First-principles data

formula; space group; system; theory; peak figure of merit with holes at 900 K for the lattice scaled from 300 K
ZrIBr; Cm; temperature: 300; derived from AMSET without the carriers' screening of phonons (r²SCAN's bands fitted to HSE06's, with spin-orbit coupling), and from the phonons' Boltzmann equation (r²SCAN+rVV10); 1.28